Calculated properties

## Zn$_{2}$SnSb$_{2}$ (I4cm)
r2SCAN+rVV10 results
real part of the dielectric function at 633 nm: 2.4
ε″(633 nm): 36

## orthorhombic SrSnO$_{3}$ (Pnma), interstitial hydrogen atom (H$_\text{i}$)
DD-RSH-CAM results
(+1/0) CTL above the VBM: 4.83 eV
(+1/0) CTL below the CBM: 0.02 eV

## ScFe$_{2}$BC (Cmcm)
r2SCAN+SOC results
magnetocrystalline anisotropy energy per unit volume: 0.83 MJ/m³
anisotropy energy E$_{ani}$: 0.14 meV per magnetic atom

## HfPd$_{8}$Sb$_{2}$ (Immm)
r2SCAN results
principal component of the electric field gradient at the hafnium site: -1.35 ×10²¹ V/m²
(V$_{xx}$ − V$_{yy}$)/V$_{zz}$ at the Hf site: 0.80
magnitude of C$_{Q}$(Hf): 110 MHz
frequency of the uppermost Hf NQR line: 21.9 MHz
principal component of the electric field gradient at the antimony site: 2.63 ×10²¹ V/m²
(V$_{xx}$ − V$_{yy}$)/V$_{zz}$ at the Sb site: 0.79

## LaSnTe (P4/nmm)
r2SCAN+rVV10 results
absorption cross section per unit volume of a small sphere in water from 400 to 700 nm: 18 μm²/μm³
absorption cross section per unit volume of a small sphere in water from 700 to 1350 nm: 9.0 μm²/μm³

## Sn$_{3}$TeS$_{3}$Se$_{2}$ (Cm)
r2SCAN+D3(BJ) results
ρ$_{calc}$: 5.281 g/cc
mean nearest-neighbor separation: 2.654 Å
a: 14.02 Å
b-axis lattice constant: 3.800 Å
lattice parameter c: 9.042 Å
angle β between the conventional lattice vectors a and c: 105.6 °

## RbAu$_{3}$S$_{2}$ (P$\bar{3}$m1)
r2SCAN+rVV10 results
bulk modulus B: 20 GPa

## C$_{4}$H$_{9}$N (P2$_{1}$/c), under +2.25% shear between [100] and [010]
rev-vdW-DF2 results
remark: doubtful: the cell may not be fully relaxed
average electron effective mass: 2.21 mₑ

## Ta$_{3}$MoFe$_{2}$ (P4/mmm)
r2SCAN+SOC results
magnetocrystalline anisotropy energy per unit volume: 6.85 MJ/m³
anisotropy energy E$_{ani}$: 1.9 meV per magnetic atom

## ordered Hg$_{0.5}$Zn$_{0.5}$O (R$\bar{3}$m), -2.4% (10$\bar{1}$0) biaxial strain, out-of-plane dimension fixed
r2SCAN results
calculated energy band gap: 1.24 eV

## Bi$_{2}$Te$_{3}$(0001)/Ga$_{2}$AsP(100) [zincblende (110)] interface
r2SCAN+rVV10 results
work of separation: 0.31 J m⁻²
minimum interfacial distance: 3.02 Å

## NaBiF4 (sodium bismuth tetrafluoride) (#141)
PBEsol results
low-frequency dielectric constant: 21.0

## ordered Si$_{0.5}$Ge$_{0.125}$Sn$_{0.375}$ (R3m)
HSE06 results
elastic stiffness coefficient c$_{33}$: 142.7 GPa
elastic stiffness coefficient c$_{44}$: 37.17 GPa
Poisson's ratio (Voigt–Reuss–Hill average): 0.255
estimated Vickers hardness (empirical correlation): 5.509 GPa
polycrystalline longitudinal sound velocity: 5.022 km s⁻¹
polycrystalline transverse sound velocity: 2.881 km s⁻¹

## SrY2Si3O10 (P-1), Li on Sr's site
r2SCAN with HSE06 band edges results
remark: further charges may be stable
unpaired electron number in the q = 0 state: 1
unpaired electron number in the q = -1 state: 0.00

## Hf$_{3}$Ni$_{4}$Bi$_{4}$ (I$\bar{4}$2m)
r2SCAN results
∂E$_{g}$/∂p: 15.2 meV/GPa
calculated volumetric deformation potential of the energy gap: -1.64 eV
calculated volume deformation potential of the minimum direct band gap: -1.68 eV
B: 108 GPa

## CaCo$_{2}$B$_{2}$ (Fddd)
r2SCAN results
principal component of the electric field gradient at the calcium site: 2.69 ×10²¹ V/m²
(V$_{xx}$ − V$_{yy}$)/V$_{zz}$ at the Ca site: 0.06
magnitude of C$_{Q}$(Ca): 2.66 MHz
frequency of the uppermost Ca NQR line: 0.569 MHz
principal component of the electric field gradient at the cobalt site: -2.28 ×10²¹ V/m²
(V$_{xx}$ − V$_{yy}$)/V$_{zz}$ at the Co site: 0.61